Simulation summary

Ta2Mo2C3 (R-3m) was studied in DFT (r2SCAN), where its phonon-limited resistivity at 300 K along the best direction in r2SCAN equals 18.51 μΩ cm, its ratio of the highest to the lowest resistivity by direction in r2SCAN equals 4.68, its phonon-limited resistivity at 77 K by Ziman's formula in r2SCAN equals 3.23 μΩ cm, its rise of the phonon-limited resistivity with temperature at 300 K in r2SCAN equals 0.396 % per K, its Drude lifetime of the electrons at 300 K in r2SCAN equals 7.8 fs and its plasma energy in r2SCAN equals 5.01 eV.